Simulation summary

Zr3Al3Si2 (space group P-62m) | DFT (r2SCAN) | resistivity times mean free path along worst axis: 72.7 ×10⁻¹⁶ Ω m²
Cd3Y (space group #225) | DFT (r2SCAN) | electron phonon coupling lambda: 0.33 | three lowest branches share of lambda: 52 % | superconducting temperature: 0.00 K | superconducting temperature anisotropic: 0.00 K | Sommerfeld coefficient with phonon enhancement: 3.8 mJ/(K² mol of formula units) | states of both spins at Fermi level: 0.30 per eV per atom
Cd3HgO4 (space group #47), +3% uniaxial strain along [010], other dimensions held | r²SCAN+D3(BJ)+SOC | computed band gap: 0.00 eV
AuFeCa2N (space group #123) | DFT (r2SCAN) | electrons per atom (filled shells, Fe 3d): 6.6 | band centre from the Fermi level (filled shells, Fe 3d): -2.71 eV | electrons per atom (filled shells, Au 5d): 9.8 | band centre from the Fermi level (filled shells, Au 5d): -4.79 eV | electrons per atom (filled shells, N 2p): 4.6 | band centre from the Fermi level (filled shells, N 2p): -4.05 eV
CaCdAl8O14 (space group C2) | PBE0 | shear modulus (Hill average): 50.32 GPa | Young's modulus (Hill average): 133.9 GPa | highest zone-centre vibration of the computed cell: 934.0 cm⁻¹ | Poisson's ratio (Hill average): 0.330 | longitudinal speed of sound in a polycrystal: 7.715 km/s | transverse speed of sound in a polycrystal: 3.885 km/s
Sr2ZnSi2O7 (space group P-421m), (100) surface, ending in O over Sr | DFT (r2SCAN) | outer atoms move out from slab middle (O): -0.16 Å
Zn23Tm6 (space group #225) | DFT (r2SCAN) | mean on site force constant (Tm): 103 N/m | mean on site force constant (Zn): 85 N/m
Cu5Pt2Co2 (space group #44) | DFT (r2SCAN) | formation energy: -0.03 eV/atom
AlGa4N2P3 (11-20) surface (space group #160), 5.4 Å film | optB88-vdW | surface electron affinity: 4.66 eV
RuIn3(100)/Sc4C3(100) heterostructure | r²SCAN+rVV10 with HSE06 band edges | valence offset (film less substrate): -0.23 eV | conduction offset (film less substrate): -0.64 eV
Al4Cu2W3 (space group #12) | hybrid DFT (HSE06) (remark: doubtful: it includes the strain energy of another functional's geometry) | formation energy: 0.08 eV/atom
NiZn2Ga (space group P63/mmc) | DFT (r2SCAN) | bulk modulus: 123 GPa